We ran r²SCAN+U+rVV10 on KAgCo$_2$Cl$_6$ (C2/c) and found that its energy above hull (E$_{hull}$) is 42 meV atom⁻¹ and its mass density is 3.19 g/cm3. We ran r²SCAN+rVV10 on Mo(110) on Si-ended La2SiO5(010) (X1 oxyorthosilicate structure) and found that its interfacial distance is 1.91 angstrom. When Na$_2$LaInSe$_4$ (P2/m) is calculated with WC, the calculated direct band gap is 0.473 eV. We ran PET-OMat-S (machine-learned potential) on Hf$_3$As$_4$ (I$\bar{4}$3d) and found that its longitudinal sound speed in the polycrystalline material is 4.270 km/s, its isotropic aggregate V$_S$ is 2.214 km/s and its Debye temperature Θ$_D$ from the average sound velocity is 275.1 K. When FePd$_2$Cu (P4/mmm) is calculated with SOGGA11, the DOS near E$_F$ (about ±0.4 eV) is 0.769 states/eV per atom, the spin polarisation near the Fermi level is -39.99 % and the maximum site-projected spin moment is 2.902 Bohr magnetons. When YZnSn$_2$ (P4/nmm) (-1% biaxial strain in the (001) plane) is calculated with DFT (r2SCAN), the DOS near E$_F$ (about ±0.2 eV) is 0.373 states/eV per atom, the strain energy is 1.671 meV atom⁻¹ and the mean in-plane stress (negative in compression) is -1.228 GPa. We ran hybrid DFT (HSE06) on a (110) film of ZrTaRu (about 11 Å thick, with Co for the outermost Ru) and found that its calculated band-gap energy is 0.00 eV. We ran DFT (LDA) on Pb$_3$FeNb$_2$O$_9$ (P$\bar{3}$m1) and found that its maximum site-projected spin moment is 0.000 Bohr magnetons. We ran SG4 on an yttrium substitutional on lanthanum (Y$_{La}$) (site 2 of 2) in La$_6$IrCoPt$_2$ (R3) (1 in 24) and found that its DOS near E$_F$ (about ±0.4 eV) is 0.762 states/eV per atom. When PbAu2F8 (I422) is calculated with DFT (r2SCAN), the EFG asymmetry parameter η at the Pb site is 0.00, the EFG V$_{zz}$ (F) is 21.9 ×10²¹ V/m² and the EFG asymmetry parameter η at the F site is 0.11. We ran DFT (r2SCAN) on V$_5$AlC$_2$ (Immm) and found that its atomic volume is 11.4 Å3/atom. We ran DFT-PBEsol on SrSb (Immm) and found that its lowest zone-center optical phonon frequency (negative if imaginary) is 58.04 cm^-1.